Within PBEsol, Mo5W2Ta in P42/mmc is found to have a cell volume V (16 atoms) of 250.3 Å³ and a volume per atom of 15.64 Å³. rutile IrO2 was studied in HSE06, where its cell volume V (Z = 2) equals 62.68 Å³. Zr3Sc2C5 in R-3m was studied in r2SCAN, where its cell volume V (hexagonal axes) equals 389.7 Å³ and its number of formula units Z equals 3. Within rVV10, bcc SF6 in Im-3m (remark: doubtful: two programs disagree under rVV10) is found to have a cell volume V (14 atoms) of 194.8 Å³. Nb2Zr2CN in P2/m was studied in HSE06, where its cell volume V equals 89.68 Å³ and its number of atoms in the cell equals 6. Within SevenNet-l3i5 (machine-learned potential), CoAsS in Pmn21 is found to have a cell volume V (6 atoms) of 89.40 Å³ and a volume per atom of 14.90 Å³. Fe4Sr2GeP3 in Amm2 was studied in vdW-DF3-opt2, where its cell volume V equals 321.8 Å³ and its number of atoms in the cell equals 20. Ga2InAs3 in P63mc was studied in r²SCAN+D3(BJ)-ATM, where its cell volume V equals 292.2 Å³ and its number of atoms in the cell equals 12.